{"compound": "Mg2CdZnSe4", "space_group": "Cm", "method": "rVV10", "conduction-band effective mass [m_0]": 0.11}
{"compound": "SrCF", "space_group": "C2/m", "system": "under biaxial strain of -1.5% in the (001) plane", "method": "r2SCAN", "conduction-band effective mass [m_0]": 0.87}
{"compound": "KCoRuCl6", "space_group": "C2", "method": "r2SCAN+U+rVV10", "conduction-band effective mass [m_0]": 36.00}
{"compound": "C13H10BrNO2", "space_group": "P-1", "method": "r2SCAN+rVV10", "conduction-band effective mass [m_0]": 12.00}
{"compound": "AgBS2", "space_group": "I-42d", "method": "r2SCAN", "conduction-band effective mass [m_0]": 0.39}
{"compound": "Gd2RuO6", "space_group": "C2/c", "method": "r2SCAN", "conduction-band effective mass [m_0]": 14.00}
{"compound": "K2SnAs2", "space_group": "Ibam", "system": "+0.8% [010] uniaxial strain", "method": "PBEsol", "conduction-band effective mass [m_0]": 0.16}
{"compound": "CdAt2", "space_group": "P-3m1", "method": "r2SCAN+rVV10", "conduction-band effective mass [m_0]": 0.14}
{"compound": "Al2O3 (aluminum(III) oxide)", "space_group": "Pbcn", "method": "r2SCAN", "conduction-band effective mass [m_0]": 0.39}
{"compound": "NaAs4N3O6", "space_group": "P6/mmm", "method": "SOGGA", "conduction-band effective mass [m_0]": 0.41}
{"compound": "Ba3MgC4N8", "space_group": "R-3m", "method": "r2SCAN", "conduction-band effective mass [m_0]": 0.59}
{"compound": "NaEu(SeO4)2", "space_group": "P-1", "method": "r2SCAN", "conduction-band effective mass [m_0]": 33.00}